Computed values

DFT (PBEsol) gives Zr2HgGa (space group P4/mmm) a volume of the conventional unit cell of 77.00 Å³, a number of atoms in the cell of 4 and a volume per atom of 19.25 Å³. MS2 gives scheelite-type PbWO4 (space group #88) a unit-cell volume of 358.1 Å³, a number of formula units Z of 4 and a volume per atom of 14.92 Å³. PET-MAD-S 1.6 (machine-learned potential) predicts that LiBiO3 (space group #14) has a cell volume V of 538.3 Å³ and a number of formula units Z of 8. r²SCAN+D3(BJ) predicts that In2Al3N5 (space group #5) has a volume of the unit cell of 242.3 Å³ and a number of formula units Z of 2.